First-principles data

According to r²SCAN with HSE06 band edges, Vac_O in Bi₁₂SnO₂₀ (I23, no. 197) (Wyckoff site 8c, atomic coordinates 0.19, 0.19, 0.19) (remark: further charges may be stable) has a FWHM at room temperature of the luminescence from hole capture by a centre of charge 0 of 0.55 eV.
At the r²SCAN with HSE06 band edges level, a vanadium-on-Zn antisite in brannerite-type ZnV₂O₆ shows a FWHM at room temperature of the luminescence from hole capture by a centre of charge +1 of 0.51 eV.
According to r²SCAN with HSE06 band edges, Wᵢ in ZnWN₂ (P6₃/mmc, no. 194) (remark: further charges may be stable) has a FWHM at room temperature of the luminescence from hole capture by a centre of charge +1 of 0.26 eV.
At the HSE06 level, Co_Si in wurtzite SiC shows a FWHM at room temperature of the luminescence from hole capture by a centre of charge -2 of 0.39 eV.